crystal  space group  functional  conventional cell volume [Å³]  number of formula units Z
Sr<sub>4</sub>Ga<sub>2</sub>Ge<sub>2</sub>BiAs  #6  PBEsol  303.5  1